First-principles data

| Compound | Space group | Functional | Calculated band gap in one spin channel [eV] |
|---|---|---|---|
| Ag3Ni(PO4)2 | C2/m, monoclinic | HSE06 | 3.56 |
| Ag6(PF6)F6 | R-3, rhombohedral | HSE06 | 3.23 |